First-principles data

When Ca1 O5 Si1 Sn1 (space group C2/c) is calculated with HSE06+D3, the formation energy is -2.7 eV/atom.

We ran RPBE on xenotime yttrium phosphate and found that its formation energy is -2.8 eV/atom.

When BaAu4In2Bi intermetallic (space group R-3m) is calculated with r²SCAN, the formation energy is -0.4 eV/atom.

When Ga2C (space group P63/mmc) is calculated with r²SCAN, the formation energy is 0.4 eV/atom.

When Hf2 N2 Se1 (space group Immm) is calculated with optB86b-vdW, the formation energy is -1.8 eV/atom.

When C1 N4 Ti2 (space group C2/m) is calculated with r2SCAN+rVV10, the formation energy is -1.1 eV/atom.

We ran r2SCAN+SOC on AgInGa5 intermetallic (space group P4/mmm) and found that its formation energy is 0.1 eV/atom.

We ran MACE-MPA-0 (machine-learned potential) on PbO2 (space group Fm-3m) and found that its formation energy is -0.9 eV/atom. Measurements on PbO2 (rutile, P42/mnm) find a formation enthalpy of -0.957 eV/atom (298 K).

We ran HSEsol on orthorhombic SiP (space group Cmc21) and found that its formation energy is -0.2 eV/atom. As measured, it has a formation enthalpy of -61.9 kJ/mol (298 K).

When ThFeAl intermetallic (space group P-62m) is calculated with r²SCAN, the formation energy is -0.2 eV/atom.

When the cadmium mercury selenide Cd4HgSe5 (space group I-4) is calculated with GGA-PBEsol, the formation energy is -0.5 eV/atom.

We ran WC on the niobium gallium germanide Nb6GaGe (space group Pm-3) (remark: doubtful: it includes the strain energy of another functional's geometry) and found that its formation energy is -0.3 eV/atom.

When Mg5Zn24 (space group I-43m) is calculated with r²SCAN, the formation energy is -0.1 eV/atom.

We ran r²SCAN on LaCuAgIn intermetallic (space group F-43m) and found that its formation energy is -0.3 eV/atom.

When MnV2Se4 (space group C2/m) is calculated with r²SCAN, the formation energy is -1.0 eV/atom.

We ran r²SCAN on Co4Ge (space group R-3m) and found that its formation energy is 0.0 eV/atom.

When VFeCoZn (space group F-43m) is calculated with r²SCAN, the formation energy is -0.1 eV/atom.

When Ge3 Ni4 Si1 (space group Pm) is calculated with r²SCAN, the formation energy is -0.3 eV/atom.

We ran LDA on Ca4PbO5 (space group I4/m) (remark: doubtful: it includes the strain energy of another functional's geometry) and found that its formation energy is -2.9 eV/atom.

We ran GGA-PBEsol on the sodium silver indium selenide NaAgIn2Se4 (space group Aem2) and found that its formation energy is -0.5 eV/atom.

We ran r2SCAN+rVV10 on the lanthanum indium antimonide LaInSb2 (space group P4/mmm) and found that its formation energy is -0.7 eV/atom.

We ran r²SCAN on B12 Li1 Mn31 Si8 (space group Pm) and found that its formation energy is -0.3 eV/atom.

When F3 Hf1 Li5 O12 Ta6 (space group P-6c2) is calculated with r²SCAN, the formation energy is -2.7 eV/atom.

When HfFe2 intermetallic (space group Fd-3m) is calculated with GGA-PBEsol, the formation energy is -0.4 eV/atom.

We ran BLYP on Mo2Pt3Ag3 intermetallic (space group Amm2) (remark: doubtful: it includes the strain energy of another functional's geometry) and found that its formation energy is 0.3 eV/atom.

When HfTiSn2O6 (space group R3) is calculated with r²SCAN, the formation energy is -2.6 eV/atom.

When La2 O6 Si1 Zn1 (space group R-3) is calculated with r²SCAN, the formation energy is -3.1 eV/atom.

When Ir8Li3ZnGe4 (space group I4/mmm) is calculated with GAM, the formation energy is -0.3 eV/atom.

We ran r²SCAN on Th4Zr3MoSb4 (space group C2/m) and found that its formation energy is -0.7 eV/atom.

When EuMoF6 (space group R-3) is calculated with r2SCAN+U, the formation energy is -3.4 eV/atom.

When the rubidium yttrium actinium selenide Rb4YAc3Se8 (space group R-3m) is calculated with r2SCAN+rVV10, the formation energy is -2.1 eV/atom.

We ran rVV10 on WV3S6Te2 (space group P3m1) and found that its formation energy is -0.7 eV/atom.